DFT results

a dielectric-dependent hybrid+SOC gives the junction between BaTiO3 and Sr0.5Ca0.5ZrO3, pseudomorphic on Sr0.5Pb0.5Sn0.25Ti0.75O3(001) a VBM of the first layer relative to the second layer of 0.894 eV, a computed bandgap of the first layer of 3.199 eV and a computed bandgap of the second layer of 5.919 eV.
Boltzmann equation in the hybrid HSE06 gives HgGaAlGeP4 (P2_1) (temperature: 300, grain: 50) a direction-averaged lattice thermal conductivity κ_lat at room temperature from the HSE06 phonon BTE of 10.87 W m-1 K-1, a HSE06 mean relative line width of the phonon modes at room temperature from the Peierls-Boltzmann equation of 0.71 %, a relative coherence contribution to the lattice thermal conductivity at room temperature (BTE, HSE06) of 0.75 % and a directionally averaged HSE06 κ_L at room temperature with 50 nm grains of 2.5 W m-1 K-1.
DFT-r2SCAN gives a random solid solution of Zn0.491Cd0.509S (F-43m) a mean nearest-neighbor Zn–S bond distance of 2.36 Å and a mean nearest-neighbor Cd–S bond distance of 2.53 Å.
DFT-HSE06 predicts that Ba2LaAcO4Cl2 (Amm2) has a computed minimum vertical band gap of 4.542 eV.
MACE-MPA-0 (machine-learned potential) predicts that Nb6V (R-3) (+1.5% biaxial strain in the (0001) plane) has a mean atomic volume of 18 Å³ per atom.
DFT (LDA) gives IrCuO4 (Cmmm) a net spin moment of 0.0 μ_B/atom.
r2SCAN+SOC predicts that Hf2C (P-31m) has a mean atomic volume of 16 Å³ per atom.
PET-OMAD-S (machine-learned potential) predicts that TiAgZnCd (P4mm) has a C44 of 65.22 GPa, a polycrystalline Poisson's ratio ν (Hill average) of 0.328, a polycrystalline longitudinal sound velocity of 4.313 km/s, a shear sound speed (polycrystalline) of 2.183 km/s and an elastic Debye temperature θ_D of 286.5 K.